First-principles data

formula & symmetry & method & compound formation energy per zinc atom in the random phase approximation [eV] \\
\hline
ZnTi$_{3}$ & Pm-3m & derived from the RPA on formation and cohesion (on r2SCAN's orbitals) & -0.20 \\